Computed values

crystal	symmetry	system	method	remark	WF [eV]	experiment
Fe-Ga-Sn compound Fe$_{3}$GaSn$_{2}$	P6/mmm, no. 191	(10$\bar{1}$1) surface plane	r2SCAN	-	4.50	-
Cd$_{5}$S$_{4}$Se(11$\bar{2}$0) surface	R$\bar{3}$m, no. 166	5.8 Å thin film	r2SCAN	-	4.97	-
Mg2CoZn3	R-3m	(10-11) surface	r2SCAN	-	3.61	-
FeSb$_{2}$O$_{6}$(100) surface	P4$_{2}$/mnm, no. 136	outermost layer 3 O, subsurface FeSb$_{2}$	r2SCAN	-	5.83	-
Zr3ZnO	Cmcm	(010) surface	r2SCAN	-	3.51	-
In$_{5}$P$_{2}$Sb$_{3}$	-	(010)-oriented slab, ~9 Å thick, indexed on the ordered crystal's axes, outermost In replaced by Al	r2SCAN	-	4.65	-
Ti-Nb-Al compound Ti$_{3}$NbAl$_{2}$	P$\bar{3}$m1, no. 164	(11$\bar{2}$1) surface plane	r2SCAN	-	3.88	-
Ta$_{4}$CS$_{5}$(100) surface	C2/m, no. 12	14.6 Å thin film	r2SCAN	doubtful	4.09	-
rhodium silicide (Rh$_{2}$Si)	Fm$\bar{3}$m, no. 225	(331) surface plane	PBEsol	-	4.93	-
Mg-Zr-In compound MgZr$_{2}$In	I4/mmm, no. 139	(100) surface plane, 10.9 Å thin film	r2SCAN	-	3.87	-
Eu2Co12P7	P-6	(0001) surface, ending in EuCo6P3 over EuCo6P4	r2SCAN	-	3.92	-
Ba-Au-Ga compound Ba$_{3}$Au$_{4}$Ga$_{4}$	Immm, no. 71	(112) surface plane	r2SCAN	-	3.05	-
lanthanum zinc silicide (LaZnSi)	P6$_{3}$/mmc, no. 194	(11$\bar{2}$0) surface plane, 6.3 Å thin film	HSE12s	-	3.67	-
antiperovskite CuCo$_{3}$N(111) surface	-	outermost layer half a plane of N, subsurface Co$_{3}$Cu	r2SCAN	-	5.29	-
BaZn2Sb2	P4/nmm	(100) surface, 10.1 Å film	r²SCAN+SOC	-	3.57	-
Zr-Cu-Al compound ZrCu$_{2}$Al$_{5}$	I4/mmm, no. 139	(114) surface plane	r2SCAN	-	4.51	-
Ge$_{2}$SeTe	-	Br$_\text{Se}$ defect in a sheet, in-plane strain ε$_{xx}$ = ε$_{yy}$ = +0.75%, 11.1% Br	LDA	doubtful	3.58	-
Pd-Cu-Zn-Al compound PdCuZnAl	P4mm, no. 99	(110) surface plane, 8.6 Å thin film	r²SCAN+D3(BJ)	-	4.80	-
half-Heusler MgAuSn	F-43m	(111) surface, ending in Sn over Au	r2SCAN	-	4.39	-
CoAg3Cu2	C2/m	(110) surface, 10.3 Å film	HSE06	-	4.06	-
MnP-type PtSi(001) surface	-	outermost layer Si, subsurface Pt	r2SCAN	-	4.86	PtSi (Pnma): work function 5.4 eV (approximate mid-value of reported values)
Fe-Ga-Al compound FeGa$_{2}$Al$_{6}$	-	(10$\bar{1}$0)-oriented slab, ~12 Å thick, indexed on the ordered crystal's axes, outermost Al replaced by Zr	PBEsol	-	4.06	-
LaAl	Cmcm	(001) surface, ending in La2Al over Al	r2SCAN	-	2.99	-
Heusler InZrAu$_{2}$(111) surface	-	-	r2SCAN	-	4.65	-